DFT results

PBEsol gives Al [Fmmm] a unit cell volume (8 atoms) of 145.9 Å³. PBEsol predicts that InO [I4/mmm] has a unit-cell volume of 144.0 Å³ and a number of atoms in the cell of 8. PBE gives Nb3Co2Ni4Ga3 [P-3m1] a cell volume of 160.6 Å³ and a number of formula units Z of 1. SevenNet-l3i5 (machine-learned potential) predicts that RuPt2 [C2/m] has a cell volume of 90.63 Å³, a number of atoms in the cell of 6 and a volume per atom of 15.11 Å³. PET-OMat-S (machine-learned potential) predicts that ordered Cd0.1Hg0.1Zn0.8Se0.6Te0.4 [C2] has a unit cell volume of 1089 Å³ and a number of atoms in the cell of 40. HSE06 gives Sr2Pd2Au2As2BiSb [Imma] a unit cell volume of 936.2 Å³ and a number of atoms in the cell of 40. r²SCAN predicts that monoclinic FeAsO4 has a volume of the unit cell of 301.0 Å³, a number of formula units Z of 4 and a volume per atom of 12.54 Å³. PET-OMAD-S (machine-learned potential) gives TaVSe5 [Pm] (remark: doubtful: it relaxed to a cell whose proportions differ from the given one's by over 8%) a cell volume V of 204.3 Å³ and a number of formula units Z of 1. MACE-MPA-0+D3(BJ) (machine-learned potential) predicts that HfTeHI [R3m] has a cell volume (hexagonal axes, Z = 3) of 263.4 Å³. PBEsol+D3(BJ) predicts that CuAgHgSnS4 [I-4] has a unit cell volume of 347.5 Å³ and a number of atoms in the cell of 16. PBEsol predicts that CdHg2Zn2Se5 [Imm2] has a unit-cell volume of 519.3 Å³ and a number of formula units Z of 2. r2SCAN+rVV10 predicts that Pb2PdSn3O12 [Cmmm] has a volume of the unit cell (Z = 2) of 445.3 Å³. r²SCAN gives K2PdH4 [I4/mmm] a unit cell volume (14 atoms) of 254.1 Å³. PBE gives HfSi2C3 [Imm2] a unit cell volume of 146.6 Å³ and a number of formula units Z of 2. PET-OMat-S (machine-learned potential) predicts that MoRu4Al3 [P4/mmm] has a unit cell volume (8 atoms) of 111.1 Å³ and a volume per atom of 13.89 Å³. HISS+SOC predicts that ordered Ba0.5Sr0.5Fe2PAs [Amm2] has a volume of the conventional unit cell (20 atoms) of 352.1 Å³.